Formula & Symmetry & Case & Functional & Result \\
\hline
Zr2PtGa2 & P4/mbm & (100) surface, 6.5 Å film & HSE06 & calculated band gap 0.00 eV \\
NaTi$_{2}$Cl$_{6}$ & C2/m, #12 & - & r2SCAN+U & E_above_hull 0.0 meV/atom; mass per unit volume 2.55 g/cm3 \\
MnNiCu2 & I4/mmm & - & HSE06 & lowest zone-center optical phonon frequency (negative if imaginary) 158.8 1/cm \\
Ba$_{2}$Fe$_{3}$HP$_{6}$O$_{22}$ & P$\bar{1}$, #2 & - & r2SCAN+U & volume scaling exponent of the magnetic moment 0.00; hydrostatic bulk modulus 69.7 GPa \\